Q: What does r2SCAN+D4 give for monoclinic NH₄PF₄ in C2/m?
A: The conventional cell volume is 481.6 Å³ and the number of formula units Z is 4.

Q: What does PBE+D3(BJ) give for rhombohedral In₅PAsSb₃ in R3m?
A: The conventional cell volume (hexagonal axes) is 961.4 Å³ and the number of atoms in the cell is 30.